Calculated properties

At the r2SCAN level, Al$_{5}$Ir in #123 shows a volume of the unit cell (Z = 1) of 91.83 Å³.

At the r2SCAN level, BiCd$_{2}$O$_{6}$As in #36 shows a volume of the unit cell (40 atoms) of 566.4 Å³.

According to r2SCAN, Mg$_{2}$AgF$_{5}$ in #63 has a volume of the unit cell of 395.5 Å³ and a number of formula units Z of 4.

According to r2SCAN, AuAg8 in I4/mmm has a volume of the unit cell (Z = 2) of 311.4 Å³.

At the PBEsol level, Al$_{2}$PSb in #156 shows a volume of the unit cell (4 atoms) of 98.33 Å³.

According to r2SCAN, Co$_{2}$NpGeC in #63 has a volume of the unit cell (Z = 4) of 275.6 Å³.

According to r2SCAN+rVV10, BiGaLaSb in #20 has a volume of the unit cell of 457.6 Å³ and a number of formula units Z of 4.

At the RPBE level, Ag$_{3}$K in #221 shows a volume of the unit cell of 100.7 Å³ and a number of atoms in the cell of 4.